Simulation summary

| compound | space group | theory | result |
|---|---|---|---|
| Ga1 Ge2 In2 Sc1 Se6 | #5 | DFT-PBEsol | mean atomic volume 23.0 Å3/atom |
| Br1 Ca2 Ni1 O3 | #129 | r2SCAN+U+rVV10 | free-carrier plasma frequency 1.22 eV; Fermi velocity v$_F$ (rms) 2.34 ×10⁵ m/s; ρλ 87.8 ×10⁻¹⁶ Ω m²; lowest plasma frequency ω$_p$ 0.28 eV; maximum plasma frequency 1.48 eV; ρλ along the most favorable axis 60.5 ×10⁻¹⁶ Ω m² |